Formula & Symmetry & System & Theory & Remark & Surface energy per unit area [J m⁻²] \\
\hline
Mn2Ga2Si & #164 & (0001) surface plane, 14.9 Å thick film & MS-B86bl & doubtful: it includes the strain energy of another functional's geometry & 1.56 \\
InSiTe3 & #148 & (10-17) surface plane & r2SCAN+rVV10 & - & 0.26 \\
potassium trisulfide (K2S3) & #36 & (100) surface plane, 14.3 Å thick film & PBEsol & - & 0.28 \\
Zn5SeS4 & I-4m2 & (100) surface, ending in Zn5SeS4 over Zn5SeS4 & r2SCAN & - & 0.51 \\
Fe4CoSi & #123 & (101) surface plane, 10.6 Å thick film & PBEsol & - & 2.89 \\
C3H6KO7P & #19 & (100) surface plane, terminated by KHO (out of KHO2) over HO, HO (out of HC2O), half a plane of O, P, 2 C (out of HC2O), O, H, O (out of KHO2) and H2C & r2SCAN+rVV10 & - & 0.39 \\
Mg2Cd2HgS5 & #8 & (010) surface plane, 6.1 Å thick film & HISS & doubtful: it includes the strain energy of another functional's geometry & 0.52 \\
antiperovskite Co3CuN & - & (110) surface plane, terminated by half a plane of Co over CoCuN & r2SCAN & - & 2.19 \\
IrSbP & #14 & (010) surface plane, 9.3 Å thick film & TPSS & doubtful: it includes the strain energy of another functional's geometry & 1.33 \\
Ru16Si15Sb & #225 & (211) surface plane & r2SCAN & - & 1.69 \\
CdSn4Te5 & #156 & (11-20) surface plane & r2SCAN+rVV10 & - & 0.41 \\
ordered In0.5Al0.5Se & #140 & (110) surface plane & r2SCAN & - & 0.10 \\
Ti4Nb3Mo2 & P-1 & (212) surface & r2SCAN & - & 2.22 \\
FeAl & Imma & (001) surface, 4.1 Å film & r2SCAN & - & 1.66 \\
Bi2Mg16Cd7Te23 & #1 & (010) surface plane & r2SCAN & may be polar & 0.34 \\
Pt4B3 & #15 & (110) surface plane, terminated by B over Pt and PtB & r2SCAN & - & 1.57 \\